Calculated properties

formula; symmetry; case; method; remark; result
orthorhombic BaSrMgAsP; Cmc21; -; r2SCAN with spin–orbit coupling; -; "ratio of electrical conductivity to relaxation time at 600 K without doping 1.8e-05 ×10¹⁸ per Ω m s; ratio of electrical conductivity to relaxation time at 900 K without doping 0.0022 ×10¹⁸ per Ω m s"
monoclinic Cd3SSe2; Cm; -; PBEsol; -; "unit cell dimension a 7.333 Å; length of lattice vector b 4.243 Å; lattice parameter c 10.39 Å; D_calc 5.415 g cm⁻³; mean nearest-neighbour (NN) spacing 2.576 Å; mean nearest-neighbour (NN) distance of selenium for a coordination number of 4 2.621 Å"
Zr2RuB6; Pbam; -; r2SCAN; -; "mean atoms-in-molecules (AIM) basin volume for Zr 11.7 Å³; mean atoms-in-molecules (AIM) basin volume for Ru 13.6 Å³; mean atoms-in-molecules (AIM) basin volume for B 8.4 Å³"
orthorhombic Mn2IrB2; Cmmm; -; r2SCAN; -; magnetization M 0.00 μB/atom
monoclinic BeCd4Se2Te3; Cm; -; HSE06; -; calculated bandgap energy 1.49 eV
scheelite-type calcium selenate; -; -; HSE06; -; calculated bandgap energy 5.80 eV
trigonal La3PtGa5O14; P321; -; r2SCAN; -; "5d-projected electron count per La site in the occupied bands 1.0; barycentre of the filled part of the La 5d band referenced to the valence band edge Ev -3.26 eV; 4f-projected electron count per La site in the occupied bands 0.2; barycentre of the filled part of the La 4f band referenced to the valence band edge Ev -2.44 eV; 5d-projected electron count per Pt site in the occupied bands 7.6; barycentre of the filled part of the Pt 5d band referenced to the valence band edge Ev -3.30 eV"
trigonal MgBe2N2; P-3m1; -; r2SCAN; -; "average Bader charge of Mg 1.71 e; average Bader charge of Be 1.71 e; average Bader charge of N -2.57 e"
TiS; P63/mmc; -2.4% biaxial strain in the (10-10) plane, other dimensions held; HISS; doubtful: the average over energy may be far from the value at the Fermi level itself, and can even change the other way; mean density of states in a window of roughly ±0.2 eV centred on EF 0.298 states/eV per atom
rhombohedral Sc2ZnSnO6; R3; -1% uniaxial deformation along [0001]; evGW0@r2SCAN; -; calculated direct band gap 5.382 eV
monoclinic YTeO4F; C2/m; -; r2SCAN; -; "average Bader charge of Y 2.38 e; average Bader charge of Te 3.25 e; average Bader charge of O -1.21 e; average Bader charge of F -0.80 e"
orthorhombic Al2SnS4; Cccm; -; r2SCAN; -; "energy above the ground-state hull 38 meV/atom; cohesive energy of the solid 4.19 eV atom⁻¹; D_calc 3.14 g cm⁻³; formation energy with SOC -1.004 eV atom⁻¹"
monoclinic Ba2Mn(AsO4)2; P21/c; -; HSE06; -; maximum magnitude of the atomic-sphere moment μ(Mn) 4.22 Bohr magnetons
orthorhombic IrCoSi2; Pmn21; -; optB88-vdW; -; mean density of states in a window of roughly ±0.2 eV centred on EF 0.473 states/eV per atom
struvite-type TlMgAsO4·6H2O; -; -; HSE06; -; calculated bandgap energy 6.04 eV
orthorhombic palladium diselenide; -; -; r2SCAN+rVV10; -; "CIE L* 71; CIELAB a* 3; b* (CIELAB color) 2; chroma in the CIE L*a*b* colour space 4"
tetragonal LaMg2Pd2; I4/mmm; -; r2SCAN; -; "zz component of the La electric-field-gradient tensor in its principal axis system 6.24 ×10²¹ V/m²; asymmetry parameter of the electric field gradient at La 0.00; abs(CQ) for La 31.1 MHz; La NQR frequency ν_NQR (highest line) 6.66 MHz; zz component of the Mg electric-field-gradient tensor in its principal axis system -0.14 ×10²¹ V/m²; asymmetry parameter of the electric field gradient at Mg 0.00"
pyroxene CaZnGe2O6; -; O vacancy defect (Vac_O), Wyckoff position 8f (0.14, 0.26, 0.66), at the chemical potential limit most favorable to the defect; r2SCAN with HSE06 band edges; further charges may be stable; formation energy with the Fermi level at midgap 0.20 eV
orthorhombic gallium monoxide (GaO); Pbca; -; HSE06; -; "calculated minimum direct band gap 2.94 eV; calculated E_gap with SO coupling 2.94 eV; D_calc 4.90 g cm⁻³; energy relative to the most stable decomposition products -42 meV/atom"
monoclinic In2PAs; C2/m; -; PBEsol; -; "frequency of the lowest Γ-point optical mode (negative values denote imaginary frequencies) 37.03 cm-1; average lattice thermal conductivity at 300 K 13.40 W/(m·K); direction-averaged lattice contribution to the thermal conductivity at 300 K with every element isotopically pure 13.42 W/(m·K)"
Pt2B(0001) [P63/mmc]/InGaSb2(100) [P-4m2] [zincblende (110)]; -; -; r2SCAN+rVV10; -; "d_min (film–substrate) 2.61 Å; interface dipole Δ 1.16 eV"
BaMg3; Cmcm; -; r2SCAN; -; "average Bader charge of Ba 0.99 e; average Bader charge of Mg -0.33 e"
trigonal Y3Rh9B2As; P-3m1; -; r2SCAN; -; atomic volume 15.8 A^3/atom
tetragonal AgAuAl; I4mm; -; r2SCAN; -; "zz component of the Ag electric-field-gradient tensor in its principal axis system -5.45 ×10²¹ V/m²; asymmetry parameter of the electric field gradient at Ag 0.00; zz component of the Al electric-field-gradient tensor in its principal axis system -0.15 ×10²¹ V/m²; asymmetry parameter of the electric field gradient at Al 0.00; abs(CQ) for Al 0.515 MHz; Al NQR frequency ν_NQR (highest line) 0.155 MHz"